With MACE-MPA-0 (machine-learned potential), we obtain for zinc germanium diphosphide in C2, #5 a cell volume V of 164.8 Å³ and a number of atoms in the cell of 8.
Calculations on Hg2Cd3Se5 in I-4m2, #119 with GGA-PBEsol yield a unit cell volume of 571.1 Å³ and a number of atoms in the cell of 20.
With vdW-DF3-opt1, we obtain for NbIr in P4/mmm a unit cell volume (Z = 1) of 31.41 Å³.
Calculations on potassium auride in Pm-3m, #221 with GGA-PBE yield a unit cell volume of 64.78 Å³ and a number of atoms in the cell of 2.
Calculations on Pa2LiBr11 in Ibam, #72 with r²SCAN+rVV10 yield a unit cell volume of 2199 Å³ and a number of formula units Z of 4.
Calculations on Th2Cu3K3S7 in Cmcm, #63 with optB88-vdW yield a cell volume of 1406 Å³ and a number of formula units Z of 4.
With vdW-DF2, we obtain for CdMg4SSe4 in Imm2, #44 a cell volume (20 atoms) of 554.7 Å³.
Calculations on Ag2Pt3 in I4/mmm, #139 with r²SCAN yield a volume of the conventional unit cell of 159.6 Å³ and a number of atoms in the cell of 10.
With r²SCAN+rVV10, we obtain for LiTlBaMg(PO4)2(SO4) in P-3 a conventional cell volume (Z = 2) of 471.2 Å³.
With MS2, we obtain for A15 Ta3Sb a conventional cell volume (Z = 2) of 143.5 Å³.
Calculations on LiAuH2 in R-3m with r²SCAN yield a volume of the conventional unit cell (hexagonal axes, 12 atoms) of 127.2 Å³.
With r²SCAN, we obtain for GaCu2AuLu4 in R-3m, #166 a conventional cell volume (hexagonal axes) of 485.7 Å³, a number of formula units Z of 3 and a volume per atom of 20.24 Å³.